ScGa2AsO6 (P-3) was studied in r2SCAN+D4, where its net magnetic moment equals 0.00 μB per formula unit.

Cs2CeCu3F12 (R-3m) was studied in DFT (r2SCAN), where its net magnetic moment equals 1.00 μB per formula unit.

Within DFT (PBEsol), Fe4HfTi (F-43m) (remark: doubtful) is found to have a net magnetic moment of 5.64 μB per formula unit.

Within r2SCAN+U+rVV10, CrF6V2 (P21/c) is found to have a net magnetic moment of 0.00 μB per formula unit.

Within DFT (PBEsol), Al5Bi2Cs2Ru12Zr9 (P-4m2) is found to have a net magnetic moment of 0.00 μB per formula unit.

SrTeF6 (P-1) was studied in DFT (r2SCAN), where its net magnetic moment equals 0.00 μB per formula unit.

Within r2SCAN+rVV10, AlCuMgTe3 (Cc) is found to have a net magnetic moment of 0.00 μB per formula unit.

Mn2Si2Y (I4/mmm) was studied in DFT (PBEsol) (remark: other calculations of this phase find no net moment), where its net magnetic moment equals 3.39 μB per formula unit.

Sn2Te3 (R-3m) was studied in HSE06+D3, where its net magnetic moment equals 0.00 μB per formula unit.

CGd2SnYb (P4/mmm) was studied in DFT (r2SCAN), where its net magnetic moment equals 13.98 μB per formula unit.

Within revTPSS, BaIrO6Sn (P312) (remark: doubtful: the run may have ended in a false, metastable or unconverged electronic or spin state) is found to have a net magnetic moment of 0.00 μB per formula unit.

As2BaO10V2 (P21/c) was studied in r2SCAN+U, where its net magnetic moment equals 0.00 μB per formula unit.

Within LDA (VWN), B2EuIr3 (P6/mmm) is found to have a net magnetic moment of 6.68 μB per formula unit.

Al3LiNi12 (P4/mmm) was studied in DFT (PBE) (remark: another spin order may be lower), where its net magnetic moment equals 3.73 μB per formula unit.

Within DFT (r2SCAN), Bi2FeO6 (P42/mnm) is found to have a net magnetic moment of 0.00 μB per formula unit.

Within DFT (PBEsol), Fe2NiGa (F-43m) is found to have a net magnetic moment of 4.74 μB per formula unit.

cubic perovskite AgF3Mg was studied in DFT (PBE), where its net magnetic moment equals 0.00 μB per formula unit.

Ga3InS6 (P31) was studied in r2SCAN+rVV10, where its net magnetic moment equals 0.00 μB per formula unit.

Within hybrid DFT (HSE06), Co3FePdNi3 (P4mm) (remark: another spin order may be lower) is found to have a net magnetic moment of 11.54 μB per formula unit.

BaCa2FeLaMnNb2O12 (Cc) was studied in r2SCANh, where its net magnetic moment equals 0.00 μB per formula unit.

Within DFT (PBE), O7P2V (Fdd2) is found to have a net magnetic moment of 0.00 μB per formula unit.

Al2O3 (P2/m) was studied in DFT (r2SCAN), where its net magnetic moment equals 0.00 μB per formula unit.

Within BEEF-vdW, Cu4MnS5 (I-4) (remark: doubtful: the smearing may have much effect on the result; other calculations of this phase find no net moment) is found to have a net magnetic moment of 1.05 μB per formula unit.

CaF6HgRb2 (P21/c) was studied in DFT (r2SCAN), where its net magnetic moment equals 0.00 μB per formula unit.